DFT results

Calculations on Hg2BaF8 (space group I422, #97) with r²SCAN shifted to the HSE06 gap yield a calculated offset of the absorption onset above the band gap of 0.03 eV, an α_dir(589 nm) of 0.00 per μm and an ideal solar conversion efficiency of a 0.5 micron thick PV cell without phonon-assisted absorption of 3.0 %.

Calculations on MgAs2Te2Se2 (space group R-3m, #166) with vdW-DF-cx yield a crystallographic density D_x of 5.68 g/cm3 and an energy relative to competing phases of 14 meV per atom.

Calculations on PrBa2SbO6 (space group R-3, #148) with r2SCAN (remark: without LO-TO splitting) yield a top zone-centre optical mode of 735 cm^-1.

With HSE06, we obtain for KAu2PSe4 (space group I222) a calculated widest band gap in the vicinity of the Fermi level of 1.763 eV and a calculated HOMO-LUMO energy gap ΔE_HL of 1.763 eV.

With r2SCAN, we obtain for Ge3Al5 (space group Cmmm, #65) (remark: doubtful) an electronic DOS in a window of about ±0.2 eV centered on the Fermi energy of 0.369 states/eV per atom.

Calculations on rock salt lithium chloride (space group Fm-3m, #225) with evGW0 yield a calculated band gap of 9.96 eV. When it is measured, the band gap is 9.4 eV (NaCl structure).

Calculations on Rb3ClF2 (space group Immm, #71) with r²SCAN+rVV10 yield an electron effective mass along a of 0.46 m₀, an electron effective mass along b of 0.47 m₀ and an electron effective mass m_e* along the c direction of 0.56 m₀.

With HSE06, we obtain for the (11-20) surface of CoNi2InSb (space group P-6m2) (8.2 Å film) a magnetic moment of 0.58 μB/atom.

Calculations on V2FeO6 (space group C2/m, #12) with r²SCAN+U yield a specific heat c_v at 298 K of 0.645 J/g·K.

With r2SCAN, we obtain for Zr2HfSiO8 (space group I-42m, #121) (under 20 GPa pressure) an ε_s of 18.5.

With r2SCAN, we obtain for Al4GaP2As3 (space group I-4m2, #119) (under uniaxial strain of -1.5% in the [110] direction) a strain energy per atom of 1.324 meV per atom and a uniaxial stress σ (positive in tension) of -1.271 GPa.

With r²SCAN + spin-orbit coupling, we obtain for Al2CrHf6 (space group P-62m, #189) an orbital magnetic moment of chromium with spins along [210] of -0.095 μB and an orbital moment μ_L of Cr for b-axis magnetisation of -0.094 μB.

Calculations on V2Sr2BaO8 (0001) (space group R-3m, #166) (top layer Sr, then 3 O, from the bulk band edges) with HSE06 yield a surface electron affinity (EA) of 0.48 eV.

With SevenNet-0 (machine-learned potential), we obtain for In3CuCo (space group P3m1, #156) a Voigt–Reuss–Hill shear modulus of 19.69 GPa, a Young's modulus (Voigt–Reuss–Hill average) of 55.17 GPa, a C11 of 112.3 GPa, a C12 of 83.33 GPa, a C13 of 74.05 GPa and a C33 of 149.8 GPa.

Calculations on Bi4PtPdBa2 (space group Amm2, #38) with r²SCAN+rVV10 yield an E_form of -0.76 eV/atom.

With r²SCAN+rVV10, we obtain for KRbCs2I4 (space group P2/m, #10) a hull distance of 26 meV per atom, an atomisation energy per atom of 2.87 eV/atom, a crystallographic density D_x of 3.66 g/cm3 and a formation energy with SOC of -1.712 eV/atom.

With r²SCAN+D3(BJ)-ATM, we obtain for Bi3Zn2Ca2Sr2As (space group Cm, #8) an atomic volume of 29.2 Å³ per atom.

Calculations on Sb/Zn site exchange in zinc antimonite (space group P42/mbc, #135) (charge: 0) with r2SCAN (remark: ends as another defect, in which an exchanged atom lies far from the site that it was given) yield a site-exchange energy for two neighboring atoms of 2.28 eV.

Calculations on Zr3C (space group R-3c, #167) with LDA (remark: doubtful: it includes the strain energy of another functional's geometry) yield an E_form of -0.39 eV/atom.

With r2SCAN, we obtain for InCu6Ge (space group Pmm2, #25) (remark: metallic, and in good metals electrons carry most of the heat) a Pugh ratio (K/G) of 2.93, a speed of sound (longitudinal) of 4.65 km/s, a shear wave velocity of 2.25 km/s, a mean sound speed of 2.53 km/s, a Θ_D of 320 K and a κ_L,min of 0.92 W/m·K.

Calculations on Nb2Ta4Hf (space group Ama2, #40) with r2SCAN yield a hyperbolic bandwidth of 0.00 eV and a mean imaginary dielectric constant ε₂ due to interband transitions at wavelengths of 800 to 2500 nm of 74.

With r²SCAN + spin-orbit coupling, we obtain for ScY3S6 (space group P21/m, #11) an intrinsic σ/τ at 600 K of 1.4e-05 ×10¹⁸ per Ω m s and an intrinsic σ/τ at 900 K of 0.0016 ×10¹⁸ per Ω m s.

Calculations on Hg4CdZnS2Se4 (space group Cm, #8) ((100) biaxial strain, ε = +1.5%) with Stillinger-Weber (force field) yield an atomic volume of 26.5 Å³ per atom.

Calculations on Zn2CaBaSi2 (space group P-3m1, #164) with r2SCAN yield a bulk modulus K of 54 GPa.

With HSE06 + spin-orbit coupling, we obtain for electrons in Sc2SiS (space group R-3m) a thermopower at 600 K for a doping level of 1e+18 cm⁻³ of -8 uV/K, a thermopower at 600 K for a doping level of 1e+19 cm⁻³ of -8 uV/K, a thermopower at 600 K for a doping level of 1e+20 cm⁻³ of -9 uV/K and a thermopower at 600 K for a doping level of 1e+21 cm⁻³ of -11 uV/K.

Calculations on a 2D slab of WSTe (space group R3m, #160) (1L) with PBEsol+D3(BJ)+SOC yield a cleavage energy E_cl of 0.97 J m-2.

Calculations on AuV4C3 (space group P63/mmc, #194) with r2SCAN yield a reflectance at 450 nm of 51 %, a reflectance at 550 nm of 57 %, a reflectance at 633 nm of 62 % and a reflectance at 650 nm of 64 %.

With r2SCAN, we obtain for Cs2Sb3O13P3 (space group P-1, #2) (calculated at 300 K) a median mean free path (MFP) of heat-conducting phonons of 6.3 nm, a thermal-conductivity-weighted median phonon group velocity of 1.5 km/s and a median heat-carrier lifetime of 4.2 ps.

With r²SCAN+rVV10 with HSE06 band edges, we obtain for a Si substitutional on Al (Si(Al)) in ordered Ga0.25Al0.75Sb (space group P-43m, #215) a (0/+) thermodynamic transition level above the valence band edge of 1.11 eV and a (0/+) thermodynamic transition level below the conduction band edge of 0.01 eV.

Calculations on RbAuZrS3 (space group P21/m) with r²SCAN + spin-orbit coupling yield a valence-band spin splitting Δ_v of 0.00 meV, a valence-band spin-splitting constant of 0.00 eV Å, a conduction band spin-splitting energy of 0.00 meV and a conduction band spin splitting parameter α_c of 0.00 eV Å.

With MACE-MPA-0 (machine-learned potential), we obtain for Co3Ni2Cu (space group P4/mmm, #123) a Voigt–Reuss–Hill shear modulus of 97.69 GPa, a Young's modulus (Voigt–Reuss–Hill average) of 252.9 GPa, a C11 of 363.9 GPa, a C12 of 94.69 GPa, a C13 of 156.6 GPa and a C33 of 300.8 GPa.

Calculations on AgNiTi4 (space group P4/mmm, #123) ((110) biaxial strain, ε = +1%) with HSE06 yield a calculated band gap of 0.00 eV.